Simulation summary

crystal & theory & E$_b$ [meV Å⁻²] & interlayer spacing [Å] & interface dipole energy [eV] \\
\hline
ZnPS3 on InSe & r2SCAN+rVV10 & 12.42 & 3.522 & -0.038 \\
bilayer with MoSeTe on top of PtSSe & r2SCAN+rVV10 & 16.0 & 3.69 & -0.139 \\